First-principles data

Crystal, Space group, Functional, Remark, Result
LaBi2O4Br, "P4/mmm, #123", GGA-PBE, -, unit cell volume 152.6 Å³; number of atoms in the cell 8
Cs2Si2Se5, "C2/c, #15", r²SCAN+rVV10, -, unit cell volume (Z = 8) 2428 Å³
orthorhombic SrZrO3, "Pnma, #62", rigid-ion Morse (force field), -, unit cell volume 280.5 Å³; number of formula units Z 4
MgNbSb, "P4/nmm, #129", HSE, -, unit cell volume (6 atoms) 127.8 Å³; volume per atom 21.29 Å³
MnNi2Ga, "Fm-3m, #225", N12, -, unit cell volume 186.3 Å³; number of atoms in the cell 16
Ba2CrRuO6, "Fm-3m, #225", r²SCAN, -, unit cell volume 502.0 Å³; number of formula units Z 4
ZnPI, "P21/m, #11", DFT-LDA, -, unit cell volume (Z = 2) 151.9 Å³; volume per atom 25.32 Å³
Hf6HgBi2, P-62m, SevenNet-l3i5 (machine-learned potential), doubtful: it relaxed to a cell whose proportions differ from the given one's by over 8%, unit cell volume 205.3 Å³; number of atoms in the cell 9
Y4Zr2C5N, "Cm, #8", HSE, -, unit cell volume (Z = 2) 354.7 Å³
Ga4AlIn3P8, R3m, GGA-PBE, -, unit cell volume (hexagonal axes) 1105 Å³; number of formula units Z 3
cubic Heusler Rh2CoSn, -, GGA-PBE, -, unit cell volume (Z = 4) 240.0 Å³; volume per atom 15.00 Å³
InGa2AlP4, "P3m1, #156", HSE, -, unit cell volume 173.6 Å³; number of atoms in the cell 8; volume per atom 21.70 Å³
K2PdAgF6, "Fm-3m, #225", PET-MAD-S 1.6 (machine-learned potential), -, unit cell volume 632.7 Å³; number of atoms in the cell 40
LuZrAl2, "R3m, #160", r²SCAN, -, unit cell volume (hexagonal axes) 1211 Å³; number of formula units Z 15
RbClO4, "I41/amd, #141", r²SCAN, -, unit cell volume (24 atoms) 392.2 Å³
VFeAs2, "Pmc21, #26", r²SCAN, -, unit cell volume (Z = 2) 123.9 Å³; volume per atom 15.49 Å³